DFT results

| Formula | Space group | Theory | Remark | Result |
|---|---|---|---|---|
| Lu2ZrO4Te | P4/mmm | r²SCAN | - | volume of the conventional unit cell 121.3 Å³; number of formula units Z 1 |
| Na2LiRhH6 | P-3m1 | r2SCAN+D3(BJ)-ATM | - | unit cell volume 111.7 Å³; number of atoms in the cell 10 |
| LiSr8Mn15Sb16 | Cm | r2SCAN+rVV10 | - | unit-cell volume 2221 Å³; number of formula units Z 2 |
| LaPt4Ni | P6/mmm | WC | - | cell volume V (Z = 2) 209.4 Å³; volume per atom 17.45 Å³ |
| MoNiCuAl | F-43m | LDA | doubtful | volume of the conventional unit cell 199.4 Å³; number of formula units Z 4; volume per atom 12.47 Å³ |
| Pd7PtSn | Fmm2 | r²SCAN | - | cell volume V (Z = 4) 556.9 Å³; volume per atom 15.47 Å³ |
| Mg2SSe | R3m | r²SCAN | - | unit cell volume (hexagonal axes) 586.5 Å³; number of formula units Z 6 |
| Ba3Co3O8 | P21 | r2SCAN+U | - | conventional cell volume (Z = 2) 397.6 Å³ |
| Lu4S4TeSe | C2/m | GGA-PBEsol | - | unit cell volume (20 atoms) 520.3 Å³ |
| TiRh4 | I4/m | PET-MAD-S 1.6 (machine-learned potential) | - | unit cell volume (10 atoms) 140.9 Å³; volume per atom 14.09 Å³ |
| TiMoGe | Pnma | r²SCAN | - | conventional cell volume 189.7 Å³; number of formula units Z 4 |
| LuCuGe | P63mc | MS0 | - | cell volume V (Z = 2) 103.6 Å³ |
| Y3C2 | R-3m | BEEF-vdW | - | unit cell volume (hexagonal axes) 319.7 Å³; number of atoms in the cell 15 |
| MgFe5O8 | F-43m | r2SCAN+U | - | unit-cell volume (Z = 4) 610.4 Å³; volume per atom 10.90 Å³ |
| TaAl2 | I4/mmm | PET-OMAD-S (machine-learned potential) | - | cell volume V 98.48 Å³; number of formula units Z 2; volume per atom 16.41 Å³ |
| Ni2RhPd2 | R-3m | r²SCAN | - | unit cell volume (hexagonal axes, 15 atoms) 199.5 Å³ |
| CaZr4Zn5 | P4/mmm | r2SCAN+rVV10 | - | volume of the conventional unit cell 190.7 Å³; number of formula units Z 1 |
| SrPtAs | Fdd2 | GGA-PBEsol | - | unit-cell volume (Z = 8) 543.2 Å³ |
| Nb2CN | P3m1 | GGA-PBEsol | - | unit cell volume 87.82 Å³; number of formula units Z 2 |
| W2NiAl3 | R-3m | PET-OMat-S (machine-learned potential) | - | volume of the conventional unit cell (hexagonal axes) 251.5 Å³; number of atoms in the cell 18 |
| antiperovskite Ti3InC | Pm-3m | r²SCAN | - | cell volume 75.80 Å³; number of formula units Z 1; volume per atom 15.16 Å³ |
| CaPb3S4 | Cmmm | r2SCAN+rVV10 | - | conventional cell volume 407.8 Å³; number of formula units Z 2 |
| Ti5As3 | P63/mcm | GGA-PBE | - | unit-cell volume 255.8 Å³; number of atoms in the cell 16 |
| LaPdTe | P-6m2 | PET-OMat-S (machine-learned potential) | - | volume of the conventional unit cell (Z = 1) 76.94 Å³ |
| LiBa4Bi3O12 | Im-3m | MACE-MPA-0+D3(BJ) (machine-learned potential) | - | volume of the unit cell (Z = 2) 624.6 Å³ |
| La4Pt6O19 | I23 | r²SCAN | - | cell volume V 744.7 Å³; number of atoms in the cell 58; volume per atom 12.84 Å³ |
| Sr3Ca3Sn10 | C2 | HSE | - | conventional cell volume 967.8 Å³; number of formula units Z 2 |
| Co2Ni | Pnma | r²SCAN | - | unit-cell volume (Z = 4) 127.7 Å³ |
| NiPtSi2 | P21/m | r²SCAN | - | volume of the conventional unit cell 108.2 Å³; number of atoms in the cell 8 |
| CuCdAuSiTe4 | I-4 | r2SCAN+rVV10 | - | cell volume V 461.9 Å³; number of formula units Z 2 |
| SrCaCu | Pnma | GGA-PBE | - | unit cell volume (Z = 4) 399.1 Å³ |
| HfTiNbSi6 | Imm2 | PET-OMat-S (machine-learned potential) | - | unit cell volume (Z = 2) 272.5 Å³ |